Simulation summary

DFT-r2SCAN run on Sr5(BO3)3Cl (space group C2221) finished: electron Fröhlich coupling constant = 3.16, electron polaron binding energy = 158 meV, polaronic electron mass = 1.1 m_e, hole Fröhlich parameter α_h = 8.36, effective LO phonon energy ħω_LO = 48 meV
DFT-r2SCAN run on TaNbWRu (space group F-43m) finished: volume-normalised absorption cross-section of a small spherical particle in water over 400–700 nm = 8.3 μm²/μm³, volume-normalised absorption cross-section of a small spherical particle in water over 700–1350 nm = 2.2 μm²/μm³
PET-MAD-S 1.6+D3(BJ) (machine-learned potential) run on InGaSe2 (space group P3m1), at 0.5 GPa (remark: without LO-TO splitting) finished: maximum zone-center phonon frequency (no LO-TO splitting) = 270 cm^-1
r²SCAN+rVV10 run on CrSb2S6 (space group C2/m), at 600 K (remark: metallic, and in good metals electrons carry most of the heat; the lattice part leaves out scattering by electrons, so may be too high) finished: lattice thermal conductivity = 3.3 W/m·K, phonon thermal conductivity of the isotopically pure crystal = 3.4 W/m·K, phonon thermal conductivity for a grain size of 100 nm = 2.4 W/m·K, phonon thermal diffusivity D_ph = 1.8 mm²/s, isochoric heat capacity per unit volume = 1.85 MJ/(m³ K), heat-capacity-weighted anharmonic linewidth-to-frequency ratio in percent = 3.7